Fe2MoO4 (C2/m) was studied in r²SCAN+U (remark: the magnetic order is undecided), where its total spin moment equals 1.00 μB per formula unit.
Within r2SCAN, orthorhombic MnScN₂ (No. 26) is found to have a magnetic moment per formula unit of 0.00 μB.
tetragonal Rh₁₀NiPt (No. 139) was studied in r2SCAN (remark: another spin order may be lower), where its magnetic moment per formula unit equals 2.48 μB.
Within r2SCAN, tetragonal NiBe₂ (No. 139) is found to have a net magnetic moment of 0.4 μB per formula unit.
InTaF6 (Ia-3) was studied in r2SCAN, where its net magnetic moment per f.u. equals 0.00 μB.
tetragonal Mn₅NiPd₂₀I₂ (No. 99) was studied in r2SCAN (remark: the magnetic order is undecided), where its magnetic moment equals 7.88 μB per formula unit.
Within r2SCAN, monoclinic Fe₅Rh₂Pd₃ (No. 12) is found to have a total magnetic moment of 18.89 μB per formula unit.
MnNp3N6 (Cmc21) was studied in r2SCAN, where its net moment per formula unit equals 10.0 μB.
Within r²SCAN+U, orthorhombic SmCuO₃ (No. 62) (remark: 4f moments left out) is found to have a net moment of 0.00 μB/formula unit.
orthorhombic CoSbTe (No. 31) was studied in r2SCAN, where its total spin moment per formula unit equals 0.00 μB.
tetragonal Cr₃Ni₉O₁₆ (No. 115) was studied in PBE+U (remark: another spin order may be lower), where its magnetic moment equals 6.33 μB/formula unit.
Within r2SCAN, monoclinic Rb₂Cr₄O₇ (No. 11) (remark: the magnetic order is undecided) is found to have a total moment μ_tot of 0.00 μB per formula unit.